Sb on Te's site in BaCdTe2 (I4/mcm) was studied in r²SCAN+rVV10, against HSE06's band edges, where its acceptor transition level of the dopant relative to the valence-band maximum equals 0.71 eV and its depth of the deepest CTL from the closest band edge equals 0.71 eV.